Computed values

We ran r²SCANh on Al₅As₂Ga₅Sb₈ in P2, #3 and found that its magnetic moment is 0.00 μB per atom.
When CrO₆RhSn in P4₂nm, #102 is calculated with r²SCAN+U, the magnetic moment is 0.11 μB per atom.
When Y4IrCl5 in C2/m is calculated with r²SCAN+rVV10, the magnetic moment is 0.08 μB per atom.
When AuSi₃Sr₂ in P6/mmm, #191 is calculated with r²SCAN, the magnetic moment is 0.00 μB per atom.
When AlAs₂Y in I4₁/amd, #141 is calculated with r²SCAN+rVV10, the magnetic moment is 0.00 μB per atom.
We ran MS2 on dimanganese nitride in Pnnm, #58 (+2% biaxial strain parallel to (001)) and found that its magnetic moment is 1.62 μB per atom.
When Ni₅Pd₂Pt₂ in C2/m, #12 is calculated with LDA, the magnetic moment is 0.51 μB per atom.
When In₂Te₆Zn₃ in C2, #5 is calculated with r²SCAN, the magnetic moment is 0.00 μB per atom.